Computed values

r2SCAN+rVV10 run on Sr2PO3N (Pnma) finished: net magnetisation per formula unit = 0.00 μ_B
r2SCAN meta-GGA run on RbLuO2 (R-3m) finished: net magnetisation per formula unit = 0.00 μ_B
r2SCAN meta-GGA run on Pu5Pb4 (P6_3/mcm) finished: net magnetisation per formula unit = 29.23 μ_B
DFT (PBE) run on HfTa (Pm-3m) finished: net magnetisation per formula unit = 0.00 μ_B
r2SCAN meta-GGA run on ErCuZn2O4 (P-3m1) (remark: 4f moments left out) finished: net magnetisation per formula unit = 0.00 μ_B
DFT (PBEsol) run on CoI2O6 (P2_1) finished: net magnetisation per formula unit = 3.00 μ_B
r2SCAN meta-GGA run on YbSiAs2 (I-42d) finished: net magnetisation per formula unit = 0.00 μ_B
r2SCAN meta-GGA run on Sc3MgAl (Cmcm) finished: net magnetisation per formula unit = 0.97 μ_B
r2SCAN meta-GGA run on RbPt2F11 (Ibam) finished: net magnetisation per formula unit = 0.00 μ_B
AM05 run on PuOsB4 (Cmmm) (remark: not the ground state) finished: net magnetisation per formula unit = 4.43 μ_B
HSE06 hybrid DFT run on MgMnRh2 (R-3m) finished: net magnetisation per formula unit = 0.00 μ_B
MS2 run on olivine LiFePO4 (remark: in its own antiferromagnetic order) finished: net magnetisation per formula unit = 0.00 μ_B